DFT results

Task: estimate the r2SCAN+U shifted to the HSE06 gap result for Sm2CoMnO6 (P21/c).
Answer: refractive index at 16° from [001] at a wavelength of 589 nm 2.53, refractive index at 589 nm in a direction 19° from the a axis 2.55 and refractive index for 589 nm light polarised parallel to the b-axis 2.58

Q: What does PET-OMat-S (machine-learned potential) give for Ir4Ni (R-3m) (-2% biaxial strain in the (0001) plane)?
A: The softest optical mode frequency at q = 0 (negative if unstable) is 65.64 cm^-1.